With r2SCAN, we obtain for AlMg15 (P-6m2) an unscreened free-carrier plasma energy ħω_p of 6.04 eV, a first (lowest) plasmon energy of 11.18 eV, a localized surface plasmon resonance quality factor −ε1/ε2 at 633 nm of 3.2, an αs (opaque sample) of 10 %, a visible light transmission (VLT) through a 10 nm film of 22 % and a spectral width of the indefinite-permittivity range of 0.00 eV.
With r²SCAN+rVV10, we obtain for Pbcn Rh2O3(100) on Pnma Ba3GeO(010) a work of separation W_sep of 2.34 J/m2 and a shortest interatomic distance across the interface of 2.08 Å.
With r2SCAN, we obtain for SnGa3In4Ba2 (P-4m2) a Drude plasma energy ħΩ_p of 4.75 eV, a root mean square (RMS) electron velocity on the Fermi surface of 9.77 ×10⁵ m/s, a ρλ of 22.4 ×10⁻¹⁶ Ω m², a minimum unscreened plasma frequency of 2.13 eV, a maximum Drude plasma frequency of 5.62 eV and an electrical resistivity times electron mean free path (ρ·λ) for transport along the best axis of 16.3 ×10⁻¹⁶ Ω m².
With r²SCAN+U, we obtain for Mn5MgO8 (I-4m2) (at 300 K) a wavenumber below which vibrational modes carry 50% of the heat current of 77 cm^-1 and a wavenumber below which vibrational modes carry 90% of the heat current of 257 cm^-1.
With r2SCAN, we obtain for Zr2Hf4Sc8ZnN15 (I4/m) a lowest of the three principal plasma energies of 3.19 eV, a principal plasma energy ratio ħω_p,mid/ħω_p,max of 1, a total solar absorptance of a smooth, flat surface of 45 %, a visible light transmittance of a film 10 nm thick of 90 %, a localized surface plasmon resonance quality factor −ε1/ε2 at 633 nm of 0.83 and a power reflection coefficient at 633 nm of 40 %.
With r²SCAN+U and HSE06, we obtain for HfMnSr2O6 (C2/m) a high-frequency dielectric constant of 4.90, an ε_ionic of 20.6, a refractive index of 2.21, a birefringence δ of 0.006, a normal-incidence reflectivity from ε∞ of 0.142 and an optical polarizability of 16.5 Å³ per formula unit.
Calculations on Hf on the Nd site in neodymium hydroxysulfate (P21/c) (in the growth that favours it most) with r²SCAN with HSE06 band edges yield a ΔHf (EF = E_VBM + Eg/2) of 1.86 eV.
Calculations on holes in SnBi3Ag3Se8 (R-3m) with r²SCAN + spin-orbit coupling (remark: The undoped crystal's own electrons and holes change the coefficient by 10 μV/K or more up to 10¹⁹ per cm³ at 300 K, up to 10²⁰ at 600 K and up to 10²⁰ at 900 K, and the second set's often at heavier doping and lower temperature too. Those values hang on the gap, and on giving electrons and holes the same relaxation time. r2SCAN usually makes a gap too narrow. HSE06 gives these bands a gap of 0.45 eV) yield a (S²σ/τ)_max at T = 300 K of 27 ×10¹⁰ W/(m K² s), a (S²σ/τ)_max at T = 600 K of 68 ×10¹⁰ W/(m K² s) and a (S²σ/τ)_max at T = 900 K of 100 ×10¹⁰ W/(m K² s).
Calculations on Sr3Rh (Cmcm) with r²SCAN+rVV10 yield a bulk modulus K of 21 GPa.
With r²SCAN+rVV10, we obtain for C12H36Cl3CrO6S6 (R-3) a ratio of bulk modulus to shear modulus of 2.24, a vl of 3.81 km/s, a shear wave velocity of 2.02 km/s, a Debye velocity of 2.25 km/s, a θD of 309 K and a lower limit of lattice thermal conductivity of 0.92 W m⁻¹ K⁻¹.
With optB86b-vdW, we obtain for Nb2SnCa3O9 (P-3m1) a density of states within about 0.4 eV of the Fermi energy of 0.268 states/eV per atom.
With LDA, we obtain for Pt2Cu3 (C2/m) a V/N of 12.7 Å³ per atom.
Calculations on ordered Hf0.5Ti0.5Os (Fm-3m) with r2SCAN yield a V/N of 15.9 Å³ per atom.
With r2SCAN, we obtain for Cu2Hf3Ge3 (Cmcm) a calculated density of 11.21 g/cc, a signed distance to the hull of all other phases (positive above) of 27 meV per atom, a cohesive energy (E_coh) of 5.41 eV atom⁻¹ and a N(EF) of 0.43 per eV per atom.
Calculations on AgRuF6 (P-31c) with B1WC yield a maximum local spin moment of 2.181 μB.
Calculations on Ca2CuTe4O10F2 (P-1) with HSE06 yield a computed bandgap energy of 4.05 eV.